Calculated properties

orthorhombic NaLiO2 (space group #67)
functional: r2SCAN meta-GGA
total magnetic moment per formula unit: 0.00 μB

cubic Ho4Ni3Bi4 (space group #215)
functional: DFT (PBE)
remark: 4f moments left out
total magnetic moment per formula unit: 0.00 μB

tetragonal Co2MnFe (space group #123)
functional: vdW-DF2
total magnetic moment per formula unit: 8.98 μB

orthorhombic MnFe2N3 (space group #44)
functional: r2SCAN meta-GGA
total magnetic moment per formula unit: 0.00 μB

tetragonal dysprosium orthovanadate (space group #88)
functional: DFT (PBEsol)
remark: other calculations of this phase find no net moment
total magnetic moment per formula unit: 5.00 μB

tetragonal K3CrO8 (space group #121)
functional: r2SCAN meta-GGA
total magnetic moment per formula unit: 1.00 μB

orthorhombic Co2Ir2NiAg (space group #38)
functional: r2SCAN meta-GGA
remark: another spin order may be lower
total magnetic moment per formula unit: 6.29 μB

SrCaH4 (space group Pnma)
functional: r2SCAN meta-GGA
total magnetic moment per formula unit: 0.00 μB

orthorhombic MnVRh10 (space group #44)
functional: r2SCAN meta-GGA
remark: not the ground state
total magnetic moment per formula unit: 1.49 μB

cubic MgIrCuSn (space group #216)
functional: r2SCAN+rVV10
total magnetic moment per formula unit: 0.00 μB

orthorhombic TlBi11In20Se48 (space group #22)
functional: HSEsol
total magnetic moment per formula unit: 0.00 μB

orthorhombic Cs3YAs2 (space group #72)
functional: r2SCAN meta-GGA
total magnetic moment per formula unit: 0.00 μB

monoclinic NaBiO2 (space group #14)
functional: r2SCAN meta-GGA
total magnetic moment per formula unit: 0.00 μB

orthorhombic Ca2YH7 (space group #71)
functional: DFT (PBE)
total magnetic moment per formula unit: 0.00 μB

tetragonal Fe2RuPd (space group #123)
functional: DFT (PBE)
remark: not the ground state
total magnetic moment per formula unit: 4.74 μB

Ag3Sb (space group P63/mmc)
functional: DFT (PBEsol)
total magnetic moment per formula unit: 0.00 μB

perovskite YFO
functional: r2SCAN+D3
remark: in its own antiferromagnetic order
total magnetic moment per formula unit: 0.00 μB

rhombohedral Bi6MoO12 (space group #148)
functional: r2SCAN+rVV10
total magnetic moment per formula unit: 0.00 μB

tetragonal Tl2ZnSiTe4 (space group #121)
functional: r2SCAN meta-GGA
total magnetic moment per formula unit: 0.00 μB

C14 HfMn2 (space group P63/mmc)
functional: r2SCAN+D4
remark: in its own antiferromagnetic order
total magnetic moment per formula unit: 0.00 μB

tetragonal Mn2FeCoAl8 (space group #139)
functional: DFT-LDA
remark: another spin order may be lower
total magnetic moment per formula unit: 2.27 μB

NaCaAs (space group P-62m)
functional: r2SCAN meta-GGA
total magnetic moment per formula unit: 0.00 μB

monoclinic FeIrO4 (space group #13)
functional: r2SCAN+U
total magnetic moment per formula unit: 3.1 μB

rhombohedral Hf2Zr5B4N4 (space group #166)
functional: DFT (PBEsol)
total magnetic moment per formula unit: 0.00 μB

NbVBr2Cl2 (space group P-1)
functional: r2SCAN+U+rVV10
total magnetic moment per formula unit: 0.00 μB

tetragonal AgAl2AsSe2 (space group #119)
functional: r2SCAN+rVV10
total magnetic moment per formula unit: 0.00 μB

tetragonal Ba3VO5 (space group #140)
functional: r2SCAN+U
remark: the magnetic order is undecided
total magnetic moment per formula unit: 0.00 μB

CaMn2O4 marokite
functional: r2SCAN+D4
remark: in its own antiferromagnetic order
total magnetic moment per formula unit: 0.00 μB

cubic Mn3Fe4Co8Ga (space group #221)
functional: r2SCAN meta-GGA
total magnetic moment per formula unit: 32.72 μB

orthorhombic antimony sulphoiodide (space group #62)
functional: r2SCAN meta-GGA
total magnetic moment per formula unit: 0.00 μB

monoclinic CaTbFe2Si4 (space group #6)
functional: DFT (PBEsol)
remark: 4f moments left out
total magnetic moment per formula unit: 0.00 μB

CoZrN2Cl (space group F222)
functional: vdW-DF-C09
total magnetic moment per formula unit: 0.00 μB